[MS-PBEl] TaSi2 (Cmcm): unit cell volume = 178.5 Å³, number of atoms in the cell = 12
[MACE-MPA-0 (machine-learned potential)] BaSrTi2O6 (Cm): unit cell volume = 258.0 Å³, number of atoms in the cell = 20, volume per atom = 12.90 Å³